Simulation summary

Compound; Space group; System; Method; Remark; net magnetization [Bohr magnetons per atom]
rhombohedral ZnReF₆ (11-20); R-3; 5.2 Å thick layer; HISS; -; 0.38
trigonal Sc₂PdB₃C₃Bi; P3; -; r²SCAN; -; 0.00
cubic TaVMn₄; F-43m; -; r²SCAN; -; 0.00
hexagonal V₄AuC₂Sb; P-6m2; -; r²SCAN; -; 0.07
orthorhombic RbBaZnF₆; Imma; -; r²SCAN; -; 0.00
CBi2; P-3m1; -; r²SCAN+rVV10; -; 0.00
Co3NiRu4; Im-3m; on the lattice of Co3NiMn4; HSE06; -; 1.97
GdY16ScGa6O36; Cm; -; r²SCAN; the magnetic order is undecided; 0.12
trigonal YAu₃P₂; P-3m1; -; r²SCAN+rVV10; -; 0.00
orthorhombic Sc₇Ni₂Ga; Pmmn; -; r²SCAN; -; 0.00
orthorhombic Mg₄LaCePtCu; Amm2; -; HSE06; -; 0.14
triclinic Gd₁₆Ti₁₅O₄₅(BO₃); P1; -; r²SCAN+U; -; 1.21
MnSn2Br6; C2/m; -; r²SCAN+U+rVV10; -; 0.00
trigonal Rb₂(O₂)Br₂; P-3m1; -; r²SCAN+rVV10; -; 0.17
monoclinic As₁₆S₁₇; P2; -; HSE06+D3; -; 0.00
hexagonal ZrNiIr; P6₃/mmc; -; r²SCAN; -; 0.00
perovskite Ti₃AlC; -; -; r²SCAN; -; 0.00
trigonal RbLaPuCl₆; P-31c; -; r²SCAN+U; -; 0.67
rhombohedral Cu₃NiTi₈S₁₆; R3m; -; r²SCAN; -; 0.08
monoclinic Ag₂Cu₂TeO₆; C2/m; -; HSEsol; not the ground state; 0.18
monoclinic TcAlGe; C2/c; -; r²SCAN; -; 0.00
cubic Ba₄LaPu₃O₁₂; Im-3m; -; r²SCAN; -; 0.00
tetragonal Ca₅Ni₂Sb; I4/mcm; -; r²SCAN; -; 0.00
BaSrCa2In2; P-3m1; -; r²SCAN; -; 0.26